Task: estimate the r2SCAN with HSE06 band edges result for Ca on Ag's site in CaAg2O4 (I41/a) (in equilibrium with the phases into which the crystal would decompose) (remark: further charges may be stable).
Answer: E_form at the VBM (q = -1) 3.90 eV

Q: What does r2SCAN with HSE06 band edges give for a Ge antisite on the Hg site in Ag₄HgGe₂S₇ (Cc) (growth conditions giving the lowest defect formation energy) (remark: further charges may be stable)?
A: The E_form at the VBM (q = +2) is -0.83 eV, the E_form at the VBM (q = +1) is -0.09 eV and the E_form at the VBM (q = 0) is 0.52 eV.

Q: What does r2SCAN with HSE06 band edges give for F on O's site in Hg6Si2O7 (C2/m) (site 8j at 0.19 0.18 0.26, in equilibrium with the phases into which the crystal would decompose)?
A: The E_form at the VBM (q = +1) is -0.62 eV and the E_form at the VBM (q = -1) is 3.47 eV.

Task: estimate the r2SCAN with HSE06 band edges result for Mg on Y's site in tetragonal YOF (P4/nmm) (in the growth that favours it most) (remark: further charges may be stable).
Answer: E_form at the VBM (q = 0) 2.17 eV and E_form at the VBM (q = -1) 3.57 eV

Task: estimate the r2SCAN+rVV10 with HSE06 band edges result for Mo-site Ni in molybdenite (MoS₂) (P6₃/mmc) (growth conditions giving the lowest defect formation energy).
Answer: E_form at the VBM (q = +2) 3.53 eV, E_form at the VBM (q = +1) 3.11 eV, E_form at the VBM (q = 0) 3.14 eV, E_form at the VBM (q = -1) 3.73 eV, E_form at the VBM (q = -2) 4.97 eV and E_form at the VBM (q = -3) 6.87 eV

Q: What does r2SCAN with HSE06 band edges give for Al-site Si in YAl₇N₈ (Cm) (4b site (0.25, 0.26, 0.51), under growth conditions most favorable to the defect) (remark: further charges may be stable)?
A: The E_form at the VBM (q = +1) is -2.70 eV, the E_form at the VBM (q = -1) is 6.73 eV and the E_form at the VBM (q = -2) is 11.65 eV.

Task: estimate the r2SCAN with HSE06 band edges result for Cu-site Co in stannite Cu₂CdGeSe₄ (growth conditions giving the lowest defect formation energy) (remark: further charges may be stable).
Answer: E_form at the VBM (q = +1) 0.03 eV, E_form at the VBM (q = 0) 0.82 eV and E_form at the VBM (q = -1) 2.54 eV

Q: What does r2SCAN with HSE06 band edges give for Si-site Al in Ca₅Si₂O₈(CO₃) (P2₁/c) (Wyckoff site 4e at 0.44, 0.22, 0.37, growth conditions giving the lowest defect formation energy) (remark: further charges may be stable)?
A: The E_form at the VBM (q = +1) is 1.95 eV, the E_form at the VBM (q = 0) is 0.97 eV and the E_form at the VBM (q = -1) is 2.64 eV.

Q: What does r2SCAN with HSE06 band edges give for a Ba monovacancy in BaSbO₂Cl (Cmcm) (growth conditions giving the lowest defect formation energy) (remark: further charges may be stable)?
A: The E_form at the VBM (q = 0) is 3.42 eV, the E_form at the VBM (q = -1) is 3.60 eV and the E_form at the VBM (q = -2) is 4.83 eV.

Task: estimate the r2SCAN+rVV10 with HSE06 band edges result for Te-site Sb in YCuTe₂ (P3m1) (Wyckoff position 1c at (2/3, 1/3, 0.28), chemical potential limit giving the lowest defect formation energy).
Answer: E_form at the VBM (q = 0) 1.18 eV and E_form at the VBM (q = -1) 1.20 eV

Q: What does r2SCAN with HSE06 band edges give for Si vacancy in Lu2Si2O7 (C2/m) (in the growth that favours it most)?
A: The E_form at the VBM (q = +3) is 2.06 eV, the E_form at the VBM (q = +2) is 3.33 eV, the E_form at the VBM (q = +1) is 4.64 eV, the E_form at the VBM (q = 0) is 6.95 eV and the E_form at the VBM (q = -1) is 9.68 eV.

Task: estimate the r2SCAN with HSE06 band edges result for a Pt monovacancy in lisiguangite (BiCuPtS₃) (growth conditions giving the lowest defect formation energy).
Answer: E_form at the VBM (q = 0) 1.49 eV and E_form at the VBM (q = -2) 2.60 eV

Q: What does r2SCAN with HSE06 band edges give for Al-site Si in Cu₂Al₂SeS₃ (C2) (growth conditions giving the lowest defect formation energy)?
A: The E_form at the VBM (q = +1) is -0.41 eV, the E_form at the VBM (q = -1) is 3.96 eV, the E_form at the VBM (q = -2) is 6.99 eV and the E_form at the VBM (q = -3) is 9.96 eV.

Task: estimate the r2SCAN with HSE06 band edges result for O-site Cl in Bi₆ZnO₇(PO₄)₂ (C2) (4c position, (x, y, z) = (0.07, 0.91, 0.71), growth chemical potentials minimizing the defect's E_form) (remark: further charges may be stable).
Answer: E_form at the VBM (q = +1) -1.14 eV, E_form at the VBM (q = 0) 1.99 eV and E_form at the VBM (q = -1) 6.25 eV

Q: What does r2SCAN with HSE06 band edges give for an Al monovacancy in Cu₃GaAl₂Se₆ (C2) (2a site (0, 0.5, 0), most favorable growth conditions for the defect) (remark: further charges may be stable)?
A: The E_form at the VBM (q = -2) is 3.44 eV and the E_form at the VBM (q = -3) is 4.29 eV.

Task: estimate the r2SCAN+rVV10 with HSE06 band edges result for a Hg antisite on the Ag site in wurtzite-stannite Ag₂HgSnSe₄ (growth conditions giving the lowest defect formation energy).
Answer: E_form at the VBM (q = +1) -0.24 eV and E_form at the VBM (q = 0) 0.18 eV

Task: estimate the r2SCAN with HSE06 band edges result for Si-site P in Ca₄MgSi₂N₆ (Fddd) (growth conditions giving the lowest defect formation energy) (remark: further charges may be stable).
Answer: E_form at the VBM (q = +1) -1.50 eV and E_form at the VBM (q = -1) 4.44 eV

Task: estimate the r2SCAN with HSE06 band edges result for Sm on Sr's site in SrSc2S4 (Pnma) (in the growth that favours it most).
Answer: E_form at the VBM (q = +1) -1.92 eV and E_form at the VBM (q = 0) 0.38 eV

Task: estimate the r2SCAN with HSE06 band edges result for S-site N in monoclinic Ga₂S₃ (4a site (0.36, 0.41, 0.12), most favorable growth conditions for the defect).
Answer: E_form at the VBM (q = +3) 2.02 eV

Task: estimate the r2SCAN with HSE06 band edges result for Si-site Nb in ZnSiAsP (Cc) (growth conditions giving the lowest defect formation energy).
Answer: E_form at the VBM (q = +1) 1.72 eV, E_form at the VBM (q = 0) 2.29 eV, E_form at the VBM (q = -1) 3.60 eV and E_form at the VBM (q = -2) 6.09 eV

Q: What does r2SCAN+rVV10 with HSE06 band edges give for Sn-site In in BiSnBS₄ (P2₁) (growth conditions giving the lowest defect formation energy) (remark: further charges may be stable)?
A: The E_form at the VBM (q = +1) is 0.04 eV and the E_form at the VBM (q = -1) is 1.96 eV.

Task: estimate the r2SCAN with HSE06 band edges result for La-site Mg in monoclinic LaVO₄ (growth conditions giving the lowest defect formation energy).
Answer: E_form at the VBM (q = +3) -0.19 eV, E_form at the VBM (q = +2) 0.23 eV, E_form at the VBM (q = +1) 1.31 eV, E_form at the VBM (q = 0) 3.16 eV and E_form at the VBM (q = -1) 4.24 eV

Task: estimate the r2SCAN with HSE06 band edges result for Co on Te's site in Na2Te2O5 (C2/c) (site 8f at 0.06 0.5 0.18, in the growth that favours it most) (remark: further charges may be stable).
Answer: E_form at the VBM (q = +2) 2.31 eV, E_form at the VBM (q = +1) 1.94 eV, E_form at the VBM (q = 0) 2.48 eV, E_form at the VBM (q = -1) 3.71 eV, E_form at the VBM (q = -2) 6.41 eV and E_form at the VBM (q = -3) 10.33 eV

Q: What does r2SCAN+rVV10 with HSE06 band edges give for interstitial Mg in Mg₃Te₂Se (Cc) (growth conditions giving the lowest defect formation energy) (remark: further charges may be stable)?
A: The E_form at the VBM (q = +2) is -2.59 eV, the E_form at the VBM (q = +1) is -0.07 eV and the E_form at the VBM (q = 0) is 2.75 eV.

Task: estimate the r2SCAN with HSE06 band edges result for a F interstitial defect in ferroelectric LiTaO₃ (R3c) (growth conditions giving the lowest defect formation energy).
Answer: E_form at the VBM (q = +3) -2.08 eV, E_form at the VBM (q = +1) 0.64 eV, E_form at the VBM (q = 0) 3.63 eV and E_form at the VBM (q = -1) 5.30 eV

Task: estimate the r2SCAN+rVV10 with HSE06 band edges result for S-site F in Cs₃Pr₂PmS₆ (C2/m) (Wyckoff 4i, x = 0.23, y = 0, z = 0.69, growth conditions giving the defect its lowest formation energy).
Answer: E_form at the VBM (q = +1) -2.02 eV and E_form at the VBM (q = 0) 0.94 eV

Task: estimate the r2SCAN with HSE06 band edges result for Cl on O's site in CsSm(CO3)2 (C2/c) (site 8f at 0.09 0.38 0.1, in the growth that favours it most).
Answer: E_form at the VBM (q = +1) -0.06 eV, E_form at the VBM (q = 0) 3.29 eV and E_form at the VBM (q = -1) 6.98 eV

Task: estimate the r2SCAN+rVV10 with HSE06 band edges result for a C monovacancy in C₂₂H₁₂N₄ (P-1) (chemical potentials from equilibrium with the compound's decomposition products, position 2i, (x, y, z) = (0.04, 0.71, 0.53)).
Answer: E_form at the VBM (q = +1) 0.57 eV and E_form at the VBM (q = 0) 0.32 eV

Task: estimate the r2SCAN+rVV10 with HSE06 band edges result for Sn on Sb's site in SbPO4 (P21/m) (in the growth that favours it most).
Answer: E_form at the VBM (q = 0) 1.37 eV and E_form at the VBM (q = -1) 3.34 eV

Task: estimate the r2SCAN with HSE06 band edges result for P-site Se in BaP₁₀ (Cmc2₁) (4a site (0, 0.19, 0.58), most favorable growth conditions for the defect).
Answer: E_form at the VBM (q = +1) -0.15 eV, E_form at the VBM (q = 0) 1.17 eV and E_form at the VBM (q = -1) 2.50 eV

Task: estimate the r2SCAN with HSE06 band edges result for Sm-site Zr in Sm(SeO₃)Cl (Pnma) (Δμ from equilibrium with the host's decomposition products) (remark: further charges may be stable).
Answer: E_form at the VBM (q = +1) -1.18 eV, E_form at the VBM (q = 0) 2.66 eV and E_form at the VBM (q = -1) 6.49 eV

Task: estimate the r2SCAN with HSE06 band edges result for interstitial Li in β-LiAsSe₂ (growth conditions giving the lowest defect formation energy).
Answer: E_form at the VBM (q = +1) -0.10 eV and E_form at the VBM (q = 0) 1.17 eV